Calculated properties

K2MgNiF6 [P4/mmm]
functional: r2SCAN+U
unit cell volume: 127.9 Å³
number of atoms in the cell: 10
volume per atom: 12.79 Å³

Ba [P63/mmc]
functional: DFT (PBEsol)
unit cell volume: 235.9 Å³
number of atoms in the cell: 4